β-magnesium silicide, +2.4% uniaxial strain along [001]
functional: r²SCANh
calculated band gap: 0.7 eV
measured: unstrained Mg2Si (antifluorite, Fm-3m): band gap = 0.77 eV (0 K)

InZn₄Rh₅ [P4/mmm, tetragonal]
functional: r2SCAN
absorption of a small sphere in water (400 to 700 nm): 19 μm²/μm³
absorption of a small sphere in water (700 to 1350 nm): 7.8 μm²/μm³